Computed values

Calculations on BaSc2O2 (I4/mmm) with GGA-PBEsol yield a cell volume per atom of 23.6 Å³/atom. With r²SCAN, we obtain for Hf4VSn3 (I4/mcm) a ρλ figure of merit along the worst transport axis of 62.2 ×10⁻¹⁶ Ω m². With HSE06+SOC, we obtain for conduction-band electrons in K3Ta3O6(BO3)2 (P-62m) a peak thermoelectric power factor per relaxation time at room temperature of 4.9 ×10¹⁰ W/(m K² s), a peak thermoelectric power factor per relaxation time at 600 K of 14 ×10¹⁰ W/(m K² s) and a peak thermoelectric power factor per relaxation time at 900 K of 26 ×10¹⁰ W/(m K² s). With DFT-LDA, we obtain for a (010)-oriented Rb2P2MnS6 surface (P21/c) (18.3 Å film) a surface ionization energy of 4.18 eV.